Li4SnSb2 (space group R-3m, no. 166) by HSE06 → calculated electronic band gap 0.80 eV
Li2TlMnBr6 (space group R-3, no. 148) by HSE06 → calculated electronic band gap 1.38 eV
K3SeO4F (space group P-43m, no. 215) by MS2 → calculated electronic band gap 4.86 eV
Nd2TeS2 (space group P-3m1, no. 164) by HSE06 (remark: 4f levels left out) → calculated electronic band gap 2.37 eV
SnNbF6 (space group C2/m, no. 12) by HSE06 → calculated electronic band gap 2.06 eV
MoCr5 (space group Cmmm, no. 65) by r2SCAN → calculated electronic band gap 0.00 eV
chalcopyrite BeGeP2 by HSE06+D3 → calculated electronic band gap 1.51 eV
Ta3NbV4O20 (space group Pm) by HSE06 → calculated electronic band gap 3.47 eV
Hg2ZnSe3 (space group Cc) by HSE06 → calculated electronic band gap 0.57 eV
NaSr2YF8 (space group I-4m2, no. 119) by HSE06 → calculated electronic band gap 8.98 eV
CsAgHgS2 (space group Cmme) by HSE06 → calculated electronic band gap 2.29 eV
TiWZn4 (space group P4/mmm, no. 123) by HSE06 → calculated electronic band gap 0.00 eV
Ra2MgTeO6 (space group Fm-3m, no. 225) by HSE06 → calculated electronic band gap 3.57 eV
Cs2AgGeBr5Cl (space group I4mm) by LDA → calculated electronic band gap 0.00 eV
C6H10O2S (space group Pnma, no. 62) by HSE06 → calculated electronic band gap 5.85 eV
LaAgSbF (space group P4/nmm, no. 129) by PBEsol → calculated electronic band gap 0.00 eV
Cd4Sn4S2Te5Se (space group P2/m, no. 10) by HSE06 → calculated electronic band gap 0.00 eV
CaVF4 (space group C2/c, no. 15) by r2SCAN+U → calculated electronic band gap 2.48 eV
LiCo2P3O10 (space group P2_1/m, no. 11) by HSE06 → calculated electronic band gap 4.67 eV
HgSnSe (space group R3m, no. 160) by r2SCAN+rVV10 → calculated electronic band gap 1.43 eV
Te2Se (space group R3m, no. 160) by HSE06+D3 → calculated electronic band gap 0.69 eV
YPdP (space group P6_3/mmc, no. 194), +1% isotropic strain within the (0001) plane by PBEsol → calculated electronic band gap 0.00 eV
Ru3Co (space group P6_3/mmc, no. 194), (10-10) surface, 13.7 Å thick film by r2SCAN (remark: doubtful) → calculated electronic band gap 0.00 eV
Sc3ZrS4 (space group P2/c, no. 13) by HSE06 → calculated electronic band gap 0.00 eV
CsCl-type CsAu, based on the r2SCAN crystal structure by r2SCANh → calculated electronic band gap 1.60 eV [experimental value: optical gap = 2.6 eV (CsCl type, 298 K)]
YTi2N3 (space group I4/mmm), -1% biaxial strain in the (001) plane by LDA → calculated electronic band gap 0.00 eV
BiTaSe4 (space group P-1) by r2SCAN+rVV10 → calculated electronic band gap 1.00 eV
CoPtF6 (space group R-3), +1.6% biaxial strain in the (10-10) plane by HSE06 (remark: doubtful: two programs disagree under PBEsol) → calculated electronic band gap 3.67 eV
AgNi2IO6 (space group R3), -1% biaxial strain in the (0001) plane by HSE06 (remark: not the ground state) → calculated electronic band gap 2.13 eV
Fe2Pt4Pd3 (space group C2/m, no. 12), (100) surface, 8.2 Å thick film by PBEsol → calculated electronic band gap 0.00 eV
Ru4Rh4Pt (space group I4/mmm, no. 139) by r2SCAN → calculated electronic band gap 0.00 eV
MnTi4N5 (space group I4/mmm, no. 139) by HSE06 → calculated electronic band gap 0.00 eV